First-principles data

formula & symmetry & system & method & remark & result \\
\hline
orthorhombic FePd₃Cu & Cmcm & - & r²SCAN & - & stiffness matrix element C11 240 GPa; stiffness matrix element C12 163 GPa; stiffness matrix element C13 130 GPa; stiffness matrix element C22 215 GPa; stiffness matrix element C23 164 GPa; stiffness matrix element C33 238 GPa \\
tetragonal HfCuGaGe & P4/nmm & - & r²SCAN & - & unscreened Drude plasma frequency ħω_p 5.62 eV; minimum unscreened ħω_p over polarizations 5.26 eV; lowest volume plasmon energy E_p 17.33 eV; −Re(ε)/Im(ε) at a wavelength of 633 nm 0.27; α_s (opaque sample) 39 %; VLT (10 nm film) 34 % \\
monoclinic gallium sesquiselenide & - & calculated at 600 K & r²SCAN & - & frequency at 50% cumulative lattice thermal conductivity 36 cm-1; frequency at 90% cumulative lattice thermal conductivity 82 cm-1 \\
rhombohedral zinc zirconate & R3̄c & - & r²SCAN & - & hole eff. mass (ab plane) 1.5 m₀; hole eff. mass (c direction) 3.7 m₀ \\
chalcopyrite CuInS2 & I-42d & - & r²SCAN & signs depend on the cell's orientation & piezoelectric stress constant (e14) 0.22 C m⁻²; piezoelectric stress constant (e36) 0.31 C m⁻² \\
YMn9Fe3 & C2/m & - & r²SCAN & - & magnetic polarization J 0.073 T; spin polarization at E_F 11 % \\
tetragonal La₂Ni₄SnGe₃ & P4̄m2 & - & r²SCAN & - & spectral extent of optical hyperbolicity 0.00 eV; mean imaginary dielectric constant ε₂ due to interband transitions at wavelengths of 800 to 2500 nm 28 \\
monoclinic Sr₂Mn₂CP₂ & C2/m & - & GGA-PBEsol & doubtful: the average over energy may be far from the value at the Fermi level itself, and can even change the other way & density of states within about 0.2 eV of the Fermi energy 0.637 states/eV per atom \\
rhombohedral HfTiCSe & R3m & - & r²SCAN & - & ρλ along the worst axis 73.9 ×10⁻¹⁶ Ω m² \\
tetragonal Sr₂In₄Ga₃Al & P4̄m2 & - & r²SCAN & - & mean atomic volume 25.1 Å^3/atom \\
Sb2TeSe2 & R3m & - & HSE06 + SOC & - & effective mass of electrons 0.19 m₀ \\
monoclinic CsC₂AsH₆Se₂ & C2/c & - & r²SCAN & - & distance between the nearest carbon and hydrogen atoms 1.09 Å; distance between the nearest carbon and arsenic atoms 1.94 Å; distance between the nearest arsenic and selenium atoms 2.28 Å; distance between the nearest cesium and selenium atoms 3.76 Å \\
tetragonal U₂O₂Te & I4/mmm & - & r²SCAN & - & cohesive energy 6.47 eV/atom; crystallographic density D_x 10.3 g/cc; energy of formation including the spin-orbit interaction -2.657 eV/atom \\
orthorhombic BaEr₂ZnO₅ & Pnma & - & r²SCAN & - & E_form -3.22 eV/atom \\
orthorhombic CsLiHgS₂ & Cmme & Hg-on-Cs antisite, at the chemical potential limit most favorable to the defect & r2SCAN+rVV10 with HSE06 band edges & - & defect formation energy E^f for a mid-gap Fermi level 0.82 eV \\
rhombohedral BaCu₂Si & R3m & - & r²SCAN & - & E_form -0.26 eV/atom \\